r²SCAN shifted to the HSE06 gap predicts that monoclinic CuIrF₆ (C2/c) has a theoretical absorption edge offset above E_g of 0.08 eV, a direct optical absorption onset E_onset at 10 μm⁻¹ of 2.17 eV, an absorption coefficient at 589 nm from direct transitions of 1.8 per μm and an ideal solar cell efficiency for a 0.5 μm thick absorber with direct absorption only of 20.3 %.
r²SCAN+rVV10 shifted to the HSE06 gap predicts that monoclinic C₁₁H₉BrO₄ (P2₁) has a theoretical absorption edge offset above E_g of 0.01 eV, a direct optical absorption onset E_onset at 10 μm⁻¹ of 2.96 eV, an absorption coefficient at 589 nm from direct transitions of 0.00 per μm and an ideal solar cell efficiency for a 0.5 μm thick absorber with direct absorption only of 5.1 %.
r²SCAN+rVV10 shifted to the HSE06 gap gives C24H28Ni2 (P-1) a theoretical absorption edge offset above E_g of 0.10 eV, a direct optical absorption onset E_onset at 10 μm⁻¹ of 2.84 eV, an absorption coefficient at 589 nm from direct transitions of 0.00 per μm and an ideal solar cell efficiency for a 0.5 μm thick absorber with direct absorption only of 13.4 %.
r²SCAN+U shifted to the HSE06 gap predicts that monoclinic CsWF₆ (C2/c) has a theoretical absorption edge offset above E_g of 3.92 eV, a direct optical absorption onset E_onset at 10 μm⁻¹ of 6.36 eV, an absorption coefficient at 589 nm from direct transitions of 0.00 per μm and an ideal solar cell efficiency for a 0.5 μm thick absorber with direct absorption only of 0.7 %.
r²SCAN+rVV10 shifted to the HSE06 gap gives orthorhombic CsAuNpS₃ (Cmcm) a theoretical absorption edge offset above E_g of 0.11 eV, a direct optical absorption onset E_onset at 10 μm⁻¹ of 2.25 eV, an absorption coefficient at 589 nm from direct transitions of 2.6 per μm and an ideal solar cell efficiency for a 0.5 μm thick absorber with direct absorption only of 21.5 %.
r²SCAN+rVV10 shifted to the HSE06 gap gives HgAs2 (P-3m1) a theoretical absorption edge offset above E_g of 1.24 eV, a direct optical absorption onset E_onset at 10 μm⁻¹ of 1.81 eV, an absorption coefficient at 589 nm from direct transitions of 31 per μm and an ideal solar cell efficiency for a 0.5 μm thick absorber with direct absorption only of 3.2 %.
r²SCAN+U shifted to the HSE06 gap gives rhombohedral NaCeMnWO₆ (R3m) a theoretical absorption edge offset above E_g of 0.51 eV, a direct optical absorption onset E_onset at 10 μm⁻¹ of 3.37 eV, an absorption coefficient at 589 nm from direct transitions of 0.00 per μm and an ideal solar cell efficiency for a 0.5 μm thick absorber with direct absorption only of 7.5 %.
r²SCAN+rVV10 shifted to the HSE06 gap gives orthorhombic Rb₅O₂Br (Cmcm) a theoretical absorption edge offset above E_g of 0.20 eV, a direct optical absorption onset E_onset at 10 μm⁻¹ of 3.08 eV, an absorption coefficient at 589 nm from direct transitions of 3.9 per μm and an ideal solar cell efficiency for a 0.5 μm thick absorber with direct absorption only of 22.2 %.
r²SCAN+rVV10 shifted to the HSE06 gap gives monoclinic Tl₂Sc₂PaSe₆ (C2/m) a theoretical absorption edge offset above E_g of 0.01 eV, a direct optical absorption onset E_onset at 10 μm⁻¹ of 3.84 eV, an absorption coefficient at 589 nm from direct transitions of 5.1 per μm and an ideal solar cell efficiency for a 0.5 μm thick absorber with direct absorption only of 20.1 %.
r²SCAN+rVV10 shifted to the HSE06 gap gives monoclinic Ba₂ZnBiP (P2₁/m) a theoretical absorption edge offset above E_g of 0.36 eV, a direct optical absorption onset E_onset at 10 μm⁻¹ of 1.66 eV, an absorption coefficient at 589 nm from direct transitions of 36 per μm and an ideal solar cell efficiency for a 0.5 μm thick absorber with direct absorption only of 20.2 %.
r²SCAN+rVV10 shifted to the HSE06 gap predicts that monoclinic K₃Cu₃Nb₂Se₈ (C2/c) has a theoretical absorption edge offset above E_g of 0.19 eV, a direct optical absorption onset E_onset at 10 μm⁻¹ of 2.73 eV, an absorption coefficient at 589 nm from direct transitions of 0.00 per μm and an ideal solar cell efficiency for a 0.5 μm thick absorber with direct absorption only of 9.9 %.
r²SCAN shifted to the HSE06 gap gives rhombohedral La₃O₃Se (R3̄) a theoretical absorption edge offset above E_g of 0.24 eV, a direct optical absorption onset E_onset at 10 μm⁻¹ of 1.07 eV, an absorption coefficient at 589 nm from direct transitions of 24 per μm and an ideal solar cell efficiency for a 0.5 μm thick absorber with direct absorption only of 19.8 %.
r²SCAN+rVV10 shifted to the HSE06 gap predicts that Cs2Na2CeSe4 (C2/m) has a theoretical absorption edge offset above E_g of 0.39 eV, a direct optical absorption onset E_onset at 10 μm⁻¹ of 2.36 eV, an absorption coefficient at 589 nm from direct transitions of 2.0 per μm and an ideal solar cell efficiency for a 0.5 μm thick absorber with direct absorption only of 16.4 %.
r²SCAN+rVV10 shifted to the HSE06 gap predicts that monoclinic K₂UTiTe₄ (P2/m) has a theoretical absorption edge offset above E_g of 0.22 eV, a direct optical absorption onset E_onset at 10 μm⁻¹ of 1.12 eV, an absorption coefficient at 589 nm from direct transitions of 5.8 per μm and an ideal solar cell efficiency for a 0.5 μm thick absorber with direct absorption only of 20.3 %.
r²SCAN shifted to the HSE06 gap predicts that monoclinic NaTlRaO₃ (C2/c) has a theoretical absorption edge offset above E_g of 0.29 eV, a direct optical absorption onset E_onset at 10 μm⁻¹ of 3.37 eV, an absorption coefficient at 589 nm from direct transitions of 0.00 per μm and an ideal solar cell efficiency for a 0.5 μm thick absorber with direct absorption only of 10.8 %.
r²SCAN+U shifted to the HSE06 gap predicts that monoclinic ZnW₂O₆ (Cc) has a theoretical absorption edge offset above E_g of 0.29 eV, a direct optical absorption onset E_onset at 10 μm⁻¹ of 1.54 eV, an absorption coefficient at 589 nm from direct transitions of 13 per μm and an ideal solar cell efficiency for a 0.5 μm thick absorber with direct absorption only of 12.9 %.